Computed values

Q: What does r²SCAN give for LiCa2MnH6 (space group Fm-3m)?
A: The mean Bader charge (Li) is 0.86 e, the mean Bader charge (Ca) is 1.43 e, the mean Bader charge (Mn) is 0.38 e and the mean Bader charge (H) is -0.68 e.

Task: estimate the r²SCAN result for Y2Ag2In (space group P4/mbm, tetragonal).
Answer: plasma frequency 3.99 eV, rms Fermi velocity 4.23 ×10⁵ m/s, resistivity times mean free path 14.3 ×10⁻¹⁶ Ω m², lowest plasma frequency 3.31 eV, highest plasma frequency 5.07 eV and resistivity times mean free path along best axis 9.08 ×10⁻¹⁶ Ω m²

Task: estimate the r²SCAN result for Rb3NaZn2F9 (space group P-3m1, trigonal).
Answer: resistivity times mean free path along worst axis 311 ×10⁻¹⁶ Ω m² and spin polarisation of current -100 %

Task: estimate the r2SCAN+rVV10 result for CuSbSe3 (space group Cmc2_1, orthorhombic) (remark: elastically unstable).
Answer: elastic constant (C44) -4.5 GPa, elastic constant (C55) 26.1 GPa and elastic constant (C66) 8.6 GPa